First-principles data

DFT-PBEsol run on Ga5AlN5Sb (Cm) finished: unit cell volume (Z = 2) = 338.5 Å³
DFT-HSE06 run on Ni3Rh3Al2 (Pmmm) (remark: doubtful) finished: unit cell volume = 101.3 Å³, number of atoms in the cell = 8
SG4 run on SnSi2C (R3m, No. 160) finished: unit cell volume (hexagonal axes) = 212.6 Å³, number of atoms in the cell = 12, volume per atom = 17.72 Å³
DFT-r2SCAN run on Hf2RhIr (Cmcm, No. 63) finished: unit cell volume = 282.4 Å³, number of atoms in the cell = 16
DFT-HSE06 run on ScRhPd2 (P4/mmm, No. 123) finished: unit cell volume = 61.47 Å³, number of atoms in the cell = 4
PET-OMat-S (machine-learned potential) run on MgIn2SiN4 (I-42m) finished: unit cell volume = 212.9 Å³, number of atoms in the cell = 16
DFT-PBEsol run on MnRh2Ni6 (C2/m, No. 12) finished: unit cell volume = 203.1 Å³, number of atoms in the cell = 18
MACE-MPA-0 (machine-learned potential) run on tetragonal perovskite KCrF3 (remark: doubtful: it relaxed to a cell whose proportions differ from the given one's by over 8%) finished: unit cell volume (Z = 4) = 302.8 Å³
SevenNet-l3i5 (machine-learned potential) run on LaBiAl2O6 (R32, No. 155) finished: unit cell volume (hexagonal axes, Z = 3) = 332.7 Å³, volume per atom = 11.09 Å³
r²SCAN0 run on KTiO(AsO4) (Pna21, No. 33) finished: unit cell volume = 915.2 Å³, number of atoms in the cell = 64
PET-MAD-S 1.6 (machine-learned potential) run on In9SnBi2 (P4/mmm, No. 123) finished: unit cell volume = 327.4 Å³, number of formula units Z = 1
PET-OMat-S (machine-learned potential) run on double perovskite Ba2InTaO6 finished: unit cell volume (Z = 4) = 591.8 Å³
DFT-r2SCAN run on UAl3 (Pm-3m, No. 221) finished: unit cell volume (Z = 1) = 78.84 Å³, volume per atom = 19.71 Å³
DFT-HSE06 run on Y4Cu2LiAgC2 (I4/mmm) finished: unit cell volume (20 atoms) = 383.3 Å³, volume per atom = 19.17 Å³
HISS run on PtZnC4N4 (P42/mcm) finished: unit cell volume = 389.0 Å³, number of formula units Z = 2, volume per atom = 19.45 Å³
DFT-PBEsol run on Hg5STe4 (R3m, No. 160) finished: unit cell volume (hexagonal axes) = 985.7 Å³, number of formula units Z = 3